Computed values

SnCd2SiP4 (#82), V_Si | r2SCAN with HSE06 band edges | zero-phonon transition energy for electron capture by the q = +1 defect: 1.49 eV | lattice relaxation energy for electron capture by the +1 charge state: 0.17 eV | avg. phonon energy (e⁻ capture at q = +1): 32 meV | lower limit of the Huang-Rhys parameter for electron capture at q = +1: 5.3 | classical electron capture barrier for charge state +1: 2.53 eV | PL band maximum ħω_max for radiative capture of a CBM electron in charge state +1: 1.32 eV
Dy2OS2 (#14), Dy_i | r2SCAN with HSE06 band edges (remark: further charges may be stable) | zero-phonon line (ZPL) for hole capture at q = +2: 2.17 eV | Franck-Condon shift d_FC for capture of a hole by a center of charge +2: 0.39 eV | average phonon energy for hole capture in charge state +2: 31 meV | lower bound on the Huang–Rhys factor S for hole capture in charge state +2: 12.6 | classical hole capture barrier from the configuration coordinate diagram (initial charge +2): 2.02 eV | emission peak energy for radiative hole capture in charge state +2: 1.78 eV
CuZn3InS5 (P1), N on S's site, site 1a at 0.37 0.41 0.8 | r2SCAN with HSE06 band edges (remark: further charges may be stable) | zero-phonon transition energy for electron capture by the q = 0 defect: 1.85 eV | lattice relaxation energy for electron capture by the 0 charge state: 0.15 eV | PL band maximum ħω_max for radiative capture of a CBM electron in charge state 0: 1.70 eV | photoluminescence linewidth at 300 K for recombination of a conduction-band electron with the defect in charge state 0: 0.21 eV
Cd3BeTe4 (I-42m), Ni on Cd's site, site 2a at 0 0 0 | r2SCAN+rVV10 with HSE06 band edges | zero-phonon line (ZPL) for hole capture at q = -1: 1.17 eV | Franck-Condon shift d_FC for capture of a hole by a center of charge -1: 0.17 eV | average phonon energy for hole capture in charge state -1: 24 meV | lower bound on the Huang–Rhys factor S for hole capture in charge state -1: 7.2 | classical hole capture barrier from the configuration coordinate diagram (initial charge -1): 1.41 eV | emission peak energy for radiative hole capture in charge state -1: 0.99 eV
tantalum pentoxide (#8), Hf_Ta, site 2a at 0.48 0 0.45 | r2SCAN with HSE06 band edges | zero-phonon transition energy for electron capture by the q = 0 defect: 3.73 eV | lattice relaxation energy for electron capture by the 0 charge state: 1.35 eV | avg. phonon energy (e⁻ capture at q = 0): 52 meV | classical electron capture barrier for charge state 0: 1.04 eV | PL band maximum ħω_max for radiative capture of a CBM electron in charge state 0: 2.37 eV | photoluminescence linewidth at 300 K for recombination of a conduction-band electron with the defect in charge state 0: 0.71 eV
gallium vanadate (#63), F_O, site 8f at 0 0.24 0.03 | r2SCAN with HSE06 band edges (remark: further charges may be stable) | zero-phonon line (ZPL) for hole capture at q = 0: 3.01 eV | Franck-Condon shift d_FC for capture of a hole by a center of charge 0: 1.04 eV | average phonon energy for hole capture in charge state 0: 79 meV | lower bound on the Huang–Rhys factor S for hole capture in charge state 0: 13.1 | classical hole capture barrier from the configuration coordinate diagram (initial charge 0): 0.94 eV | emission peak energy for radiative hole capture in charge state 0: 1.98 eV
Ge(TeO3)2 (P21/c), interstitial H | r2SCAN with HSE06 band edges | zero-phonon line (ZPL) for hole capture at q = 0: 3.61 eV | Franck-Condon shift d_FC for capture of a hole by a center of charge 0: 1.82 eV | emission peak energy for radiative hole capture in charge state 0: 1.78 eV | emission linewidth at 300 K for hole capture by the 0 charge state: 0.79 eV
ScWN3 (P21/m), W on Sc's site | r2SCAN with HSE06 band edges | zero-phonon line (ZPL) for hole capture at q = +2: 1.55 eV | Franck-Condon shift d_FC for capture of a hole by a center of charge +2: 0.26 eV | average phonon energy for hole capture in charge state +2: 78 meV | lower bound on the Huang–Rhys factor S for hole capture in charge state +2: 3.3 | classical hole capture barrier from the configuration coordinate diagram (initial charge +2): 1.65 eV | emission peak energy for radiative hole capture in charge state +2: 1.30 eV